Calculated properties

formula & space group & case & method & remark & result \\
\hline
GaLaZn & P6$_{3}$/mmc & - & r²SCAN & metallic, and in good metals electrons carry most of the heat & Pugh ratio (K/G) 1.42; compressional wave velocity 4.44 km s⁻¹; transverse speed of sound 2.67 km s⁻¹; average elastic wave velocity v$_{m}$ 2.96 km s⁻¹; θ$_{Debye}$ 308 K; κ$_{L}$,min 0.66 W/m·K \\
CaIn$_{2}$Te$_{4}$ & I422 & (001) in-plane biaxial strain of -1.5% & GGA-PBEsol & - & mean atomic volume 31.6 Å^3/atom \\
Cs$_{2}$S$_{6}$Sc$_{2}$U & C2/m & - & r²SCAN+rVV10 & - & nearest-neighbour Sc–S distance 2.61 Å; nearest-neighbour U–S distance 2.70 Å; nearest-neighbour Cs–S distance 3.43 Å \\
AgF$_{4}$Y & P4/mmm & - & r²SCAN shifted to the HSE06 gap & - & energy at which direct absorption first reaches 1 per micrometre 6.00 eV; calculated energy difference ΔE (absorption onset minus band gap) 1.23 eV; energy at which direct absorption first reaches 10 per micrometre 7.84 eV; α at 589 nm (direct transitions only) 0.00 per μm; η$_{max}$ of an ideal 0.5 μm thick solar cell (direct transitions only) 0.0 % \\